Computed values

formula	symmetry	theory	result
K4In2Si8O21	#14	r2SCAN shifted to the HSE06 gap	long-wavelength index of refraction 1.56; high-frequency dielectric constant ε∞ 2.43; n(589 nm) 1.57; zero-frequency electronic birefringence Δn(0) 0.013; refractive-index anisotropy at 589 nm 0.015; Abbe coefficient 68
La3ONS2	#12	r2SCAN shifted to the HSE06 gap	long-wavelength index of refraction 2.32; high-frequency dielectric constant ε∞ 5.39; n(589 nm) 2.44; zero-frequency electronic birefringence Δn(0) 0.019; refractive-index anisotropy at 589 nm 0.014; Abbe coefficient 15
lutetium bromide (LuBr3)	#12	r2SCAN+rVV10 shifted to the HSE06 gap	long-wavelength index of refraction 1.89; high-frequency dielectric constant ε∞ 3.56; n(589 nm) 1.93; zero-frequency electronic birefringence Δn(0) 0.028; refractive-index anisotropy at 589 nm 0.032; Abbe coefficient 30
NaRa4B3N6	Im-3m	r2SCAN shifted to the HSE06 gap	long-wavelength index of refraction 2.01; high-frequency dielectric constant ε∞ 4.04; n(589 nm) 2.07; lowest photon energy with direct absorption coefficient α_dir ≥ 1 μm⁻¹ 3.90 eV; calculated absorption threshold measured from the band-gap energy 1.40 eV; lowest photon energy with direct absorption coefficient α_dir ≥ 10 μm⁻¹ 4.37 eV
C30H22Cl2CuN2O12	#2	r2SCAN+rVV10 shifted to the HSE06 gap	long-wavelength index of refraction 1.80; high-frequency dielectric constant ε∞ 3.26; n(589 nm) 1.86; zero-frequency electronic birefringence Δn(0) 0.423; refractive-index anisotropy at 589 nm 0.489; Abbe coefficient 20
K3Cu3Nb2Se8	#15	r2SCAN+rVV10 shifted to the HSE06 gap	long-wavelength index of refraction 2.45; high-frequency dielectric constant ε∞ 6.02; n(589 nm) 2.73; zero-frequency electronic birefringence Δn(0) 0.197; refractive-index anisotropy at 589 nm 0.261; lowest photon energy with direct absorption coefficient α_dir ≥ 1 μm⁻¹ 2.61 eV
ytterbium(II) bromide (YbBr2)	#61	r2SCAN+rVV10 shifted to the HSE06 gap	long-wavelength index of refraction 1.92; high-frequency dielectric constant ε∞ 3.70; n(589 nm) 1.98; zero-frequency electronic birefringence Δn(0) 0.015; refractive-index anisotropy at 589 nm 0.017; Abbe coefficient 22
Cs2Li3AlO4	Ibam	r2SCAN shifted to the HSE06 gap	long-wavelength index of refraction 1.73; high-frequency dielectric constant ε∞ 2.99; n(589 nm) 1.75; zero-frequency electronic birefringence Δn(0) 0.036; refractive-index anisotropy at 589 nm 0.041; Abbe coefficient 47